First-principles data

- Cu₂GaAlS₄ in I4̄2m, #121: r2SCAN+D3(BJ)-ATM ΔH_f -0.88 eV per atom
- TiNbGe in I4/mmm, #139: r2SCAN DOS at E_F 0.53 per eV per atom
- C₃₈H₃₂O₄Si₄ in P1̄, #2: r2SCAN+rVV10 mean Bader atomic volume of hydrogen 7.0 Å3, mean Bader atomic volume of silicon 3.6 Å3, mean Bader atomic volume of carbon 11.9 Å3, mean Bader atomic volume of oxygen 18.0 Å3
- (001)-oriented AgCu₂TaSe₄ surface in P4̄2m, #111, a half layer of Ag termination above 2 Se: r2SCAN+rVV10 surface relaxation Δz of the outer Ag atoms (relative to the slab center, outward positive) -0.20 angstrom
- Ca₂Rh₃CuAs₄ in P4̄m2, #115: r2SCAN elastic tensor component C11 145 GPa, elastic tensor component C12 84.4 GPa, elastic tensor component C13 105 GPa, elastic tensor component C33 154 GPa, elastic tensor component C44 30.0 GPa, elastic tensor component C66 15.5 GPa
- Sn2Sb in I4/mmm: r2SCAN+rVV10 real part of the dielectric function at 633 nm -33, ε_2 at 633 nm 43
- C₂₀H₁₈N₂O₈ in P1̄, #2: r2SCAN+rVV10 electron DOS effective mass 3.1 m₀, N_C (300 K) 1.4e+20 per cm³, energy separation to the next conduction band 0.86 eV, hole effective mass m_h* 16 m₀, valence band DOS mass 11 m₀, N_v at 300 K 9.5e+20 per cm³
- Ca₆GaN₅ in P6₃/mcm, #193, Ca_{Ga}: HSE06 E(2+/-) - E_VBM 0.89 eV, E_CBM - E(2+/-) 0.74 eV